First-principles data

r2SCAN+rVV10 gives RbAgCl2 (P4/nmm) a magnetic moment of 0.00 μB/formula unit. DFT-HSE06 predicts that calcium metaniobate (CaNb2O6) (P-3, trigonal) has a magnetic moment of 0.00 μB/formula unit.